crystal, space group, theory, states at the Fermi level [per eV per atom]
Sn2Tl2Se3, "C2/m, #12", r2SCAN+rVV10, 0.001